Computed values

| Compound | Space group | Method | Remark | Magnetic moment [μB/formula unit] |
|---|---|---|---|---|
| CsRbSc2Br6 | P-6m2, hexagonal | r²SCAN+rVV10 | - | 0.00 |
| ZnIr2S4 | Fd-3m, cubic | r²SCAN | - | 0.00 |
| AgBaGdTe3 | Cmcm | r²SCAN | - | 0.00 |
| Fe6GeSi | P4/mmm, tetragonal | PW91 | - | 12.57 |
| Ta2TeSe3 | P-6m2, hexagonal | r²SCAN+rVV10 | - | 1.54 |
| Nd6OsTe2 | P-62m, hexagonal | r²SCAN | 4f moments left out | 0.00 |
| Rb2Te3 | Pnma, orthorhombic | HSE06 | - | 0.00 |
| Li7AsO2 | Fd-3m, cubic | r²SCAN | - | 0.00 |
| NbFeBe4 | F-43m | r²SCAN | - | 0.00 |
| Mn2N | P4_2/mnm, tetragonal | r²SCAN | other calculations of this phase find no net moment | 5.75 |
| SrRhO4 | C2/c | GGA-PBEsol | another spin order may be lower | 1.35 |
| 2H-MoTe2 | P63/mmc | optB86b-vdW | - | 0.00 |